First-principles data

MnMg30CuO32 [#123] was studied in r2SCAN+U, where its average net Bader charge per Cu atom equals 1.07 e, its average net Bader charge per Mg atom equals 1.74 e, its average net Bader charge per Mn atom equals 1.52 e and its average net Bader charge per O atom equals -1.72 e. Ca6N3H2I [P-3m1] was studied in r2SCAN meta-GGA, where its Bader volume averaged over Ca sites equals 13.9 Å^3, its Bader volume averaged over N sites equals 21.4 Å^3, its Bader volume averaged over H sites equals 16.5 Å^3 and its Bader volume averaged over I sites equals 37.7 Å^3. Within r2SCAN+U, Fr2VOF4·H2O [#15] is found to have an E above hull of 0.0 meV per atom, a density of 5.51 g/cc and a formation energy with SOC of -2.475 eV per atom. Na2Hf(OH)6 [R-3] was studied in r2SCAN+rVV10, where its stiffness coefficient c11 equals 84.0 GPa, its stiffness coefficient c12 equals 26.0 GPa, its stiffness coefficient c13 equals 12.5 GPa, its stiffness coefficient c33 equals 70.3 GPa, its stiffness coefficient c44 equals 18.8 GPa and its stiffness coefficient c14 equals 0.5 GPa. Y8CTe3S3 [#166] was studied in r2SCAN+rVV10, where its reflection dip wavelength λ_dip equals 410 nm and its reflectivity at the dip equals 22 %. Within r2SCAN meta-GGA, Bi6TiV2O16 [C2] is found to have a m_e* of 1.90 m_e. KCsSiOSe2 [#2] was studied in r2SCAN+rVV10, where its atomic volume equals 29.1 Å³ per atom. a V7TiO12(100) slab [#1] (top layer O, then 2 O and 4 V) was studied in r2SCAN meta-GGA, where its vacuum work function equals 4.22 eV. Within r2SCAN+rVV10, Zn2P2Se6 [#148] is found to have a calculated E_g^dir of 1.96 eV. Ga2SrBaGe2 [#194] was studied in r2SCAN meta-GGA, where its Sr quadrupolar coupling constant C_Q (absolute value) equals 9.33 MHz, its highest Sr NQR frequency equals 1.56 MHz, its EFG tensor eigenvalue V_zz for Ga equals 0.87 ×10²¹ V/m², its η of the EFG at Ga equals 0.00, its Ga quadrupolar coupling constant C_Q (absolute value) equals 3.59 MHz and its highest Ga NQR frequency equals 1.80 MHz. Within r2SCAN meta-GGA, Sn2Ca3N2 [#139] is found to have a real part of the relative permittivity at 633 nm of 2.7 and an imaginary part of the dielectric function at 633 nm of 3.9. AlAsO4 [#82] was studied in r2SCAN meta-GGA, where its r2SCAN band gap without spin-orbit coupling equals 5.37 eV. SiSe2 [#122] (at 300 K) was studied in r2SCAN+rVV10, where its size of cubic forces relative to harmonic forces in per cent for classical thermal motion equals 15, its four-phonon scattering as a percentage of all scattering of heat-carrying phonons equals 10 and its off-diagonal contribution to lattice thermal conductivity in percent equals 1. Fe4Cu3TbO12 [#204] (at 600 K) was studied in r2SCAN+U, where its isochoric heat capacity per unit volume equals 3.85 MJ/(m³ K) and its size of cubic forces relative to harmonic forces in per cent for classical thermal motion equals 20. Mo2BaK2O8 [#166] (-1% uniaxial strain along [1-100]) was studied in DFT (PBEsol), where its lowest optical phonon frequency at Γ (imaginary shown as negative) equals -39.84 cm⁻¹, its average high-frequency dielectric constant equals 3.137 and its mean long-wavelength refractive index equals 1.771. La3RuZn2 [P4/mmm] was studied in HISS (remark: without LO-TO splitting), where its top zone-centre optical mode equals 143 cm⁻¹.